Simulation summary

| formula | space group | theory | result |
|---|---|---|---|
| HfSb | #63 | GGA-PBEsol | unit cell volume 533.7 Å³; number of atoms in the cell 24 |
| VTc₂Si | #123 | GGA-PBEsol | unit-cell volume (4 atoms) 52.16 Å³ |
| WMoTe₄ | #31 | PBE+D3(BJ) | unit cell volume (12 atoms) 293.8 Å³ |
| kyawthuite (BiSbO₄) | #15 | r2SCAN+rVV10 | cell volume (Z = 4) 309.1 Å³; volume per atom 12.88 Å³ |
| CrZn | Pm-3m | MACE-MPA-0 (machine-learned potential) | conventional cell volume (2 atoms) 28.74 Å³ |
| RbScGeCl₆ | #149 | r²SCAN | unit cell volume 282.5 Å³; number of atoms in the cell 9 |
| Ba₃Se₂Po | #164 | PET-MAD-S 1.6+D3(BJ) (machine-learned potential) | unit cell volume 231.9 Å³; number of atoms in the cell 6 |
| TaPt₃Ni | #15 | PET-OMat-S (machine-learned potential) | cell volume 300.1 Å³; number of atoms in the cell 20 |
| cubic GeTe | - | SevenNet-0 (machine-learned potential) | volume of the unit cell 216.9 Å³; number of formula units Z 4 |
| CaAuSb | P63mc | r2SCAN-L | cell volume V (6 atoms) 150.9 Å³ |
| AgYZn₄ | #191 | MACE-MPA-0 (machine-learned potential) | volume of the unit cell 108.2 Å³; number of atoms in the cell 6 |
| Ga7As6Sb | R3m | GFN1-xTB (tight binding) | unit cell volume (hexagonal axes, 42 atoms) 1041 Å³; volume per atom 24.78 Å³ |